DFT results

## BaHfS3 in Pnma, neutral Hf vacancy, Hf-rich
DFT (r2SCAN) results
change of net moment: 0.0 μB

## Ti3Ba3O8 in P-1, neutral V(Ba), Wyckoff position 2i (0.34, 0.33, 0.67), Ba-rich limit
r2SCAN+U results
change of net moment: 2 μB

## zirconium trisulfide in P21/m, neutral V(Zr), under zirconium-rich conditions
r2SCAN+rVV10 results
change of net moment: 0.0 μB